Sr₁₂Mn₆O₂₃ (#2) | r2SCAN+U+rVV10 | shear modulus μ 79 GPa | modulus of elasticity 197 GPa
TmIrSn (#189) | DFT (r2SCAN) | shear modulus μ 48.3 GPa | modulus of elasticity 130 GPa | negative ratio of transverse to axial strain 0.34 | ρ 13 g cm⁻³ | bulk modulus (K) 133 GPa | A^U 1.0
Ta₃Ge (#82) | DFT (r2SCAN) | shear modulus μ 77.4 GPa | modulus of elasticity 207 GPa | negative ratio of transverse to axial strain 0.34 | ρ 14.8 g cm⁻³ | bulk modulus (K) 211 GPa | A^U 0.58 [observed: density 14.83 g/cm³ (Fe3P type, X-ray density, X-ray powder diffraction)]
PdAu₂Zn₆ (#12) | DFT (r2SCAN) | shear modulus μ 37.0 GPa | modulus of elasticity 101 GPa | negative ratio of transverse to axial strain 0.37 | ρ 11.2 g cm⁻³ | bulk modulus (K) 128 GPa | A^U 4.2
Ti3O (P312) | DFT (r2SCAN) | shear modulus μ 75.5 GPa | modulus of elasticity 197 GPa | negative ratio of transverse to axial strain 0.30 | ρ 4.90 g cm⁻³ | bulk modulus (K) 166 GPa | A^U 1.6
Ba₂NiF₆ (#164) | r2SCAN+U | shear modulus μ 37.7 GPa | modulus of elasticity 97.9 GPa | negative ratio of transverse to axial strain 0.30 | ρ 5.76 g cm⁻³ | bulk modulus (K) 81.0 GPa | A^U 0.08
VFe₆Ge (#123) | DFT (r2SCAN) | shear modulus μ 58.8 GPa | modulus of elasticity 154 GPa | negative ratio of transverse to axial strain 0.31 | ρ 7.92 g cm⁻³ | bulk modulus (K) 128 GPa | A^U 4.0
C₁₂H₇N₂O₇Pr (#9) | r2SCAN+rVV10 | shear modulus μ 14.4 GPa | modulus of elasticity 38.0 GPa | negative ratio of transverse to axial strain 0.32 | ρ 2.47 g cm⁻³ | bulk modulus (K) 30.4 GPa | A^U 2.2
La₂Pd₃Zn₄Al (#115) | DFT (r2SCAN) | shear modulus μ 19.3 GPa | modulus of elasticity 54.0 GPa | negative ratio of transverse to axial strain 0.40 | ρ 7.57 g cm⁻³ | bulk modulus (K) 91.3 GPa | A^U 0.87
Ba₃Au₃Zn (#12) | DFT (r2SCAN) | shear modulus μ 12.4 GPa | modulus of elasticity 33.2 GPa | negative ratio of transverse to axial strain 0.34 | ρ 8.07 g cm⁻³ | bulk modulus (K) 33.6 GPa | A^U 0.27
CaCr2B6 (Immm) | DFT (r2SCAN) | shear modulus μ 170 GPa | modulus of elasticity 391 GPa | negative ratio of transverse to axial strain 0.15 | ρ 4.16 g cm⁻³ | bulk modulus (K) 184 GPa | A^U 0.28
PbCuAsO₄ (#2) | DFT (r2SCAN) | shear modulus μ 17.9 GPa | modulus of elasticity 45.3 GPa | negative ratio of transverse to axial strain 0.26 | ρ 6.34 g cm⁻³ | bulk modulus (K) 24.0 GPa | A^U 3.7